DFT results

Crystal & Symmetry & Case & Theory & Remark & Result \\
\hline
Ti6Ge5 & Ibam & at a temperature of 600 K & r2SCAN & metallic, and in good metals electrons carry most of the heat; by r2SCAN, their part is 4.2 W/(m K) at 300 K; the lattice part leaves out scattering by electrons, so may be too high & phonon thermal conductivity along the a axis 3.3 W m⁻¹ K⁻¹; b-direction phonon thermal conductivity kph 2.5 W m⁻¹ K⁻¹; lattice thermal conductivity along the c axis 3.2 W m⁻¹ K⁻¹ \\
Al2ScLa3O9 & P-3m1 & - & r2SCAN & - & electron DOS mass mde 1.0 m_0; effective density of states at the conduction band edge at 300 K 2.5e+19 cm^-3; ΔE to next CB 0.00 eV; mh* 1.7 m_0; valence-band density-of-states effective mass 6.3 m_0; effective valence band density of states (300 K) 4e+20 cm^-3 \\
La4Ni3Ir & Pmm2 & - & r2SCAN & - & second-order elastic constant C44 29.8 GPa; second-order elastic constant C55 14.3 GPa; second-order elastic constant C66 15.7 GPa \\
YBa3N3 & P21/c & - & r2SCAN+rVV10 & - & V/N 23.3 Å3/atom \\
CoPSe & Pbca & (010) surface, ending in Se over CoP, from the bulk band edges & r2SCAN & - & VBM depth below vacuum 5.58 eV \\
Na4LuC3O9F & Cc & - & HSE06 & - & theoretical minimum vertical gap between the valence and conduction bands 6.61 eV; bandgap calculated with spin–orbit coupling (SOC) 6.59 eV \\
C5H6N4OS & C2/c & - & r2SCAN+rVV10 & - & avg. Bader charge (C) 0.79 e; avg. Bader charge (H) 0.44 e; avg. Bader charge (O) -1.25 e; avg. Bader charge (N) -1.33 e; avg. Bader charge (S) -0.04 e \\
hexagonal perovskite NiRbCl3(11-20) & - & outermost layer Cl, subsurface RbNiCl, from the bulk band edges & r2SCAN+U & - & conduction band minimum below the vacuum level 3.88 eV \\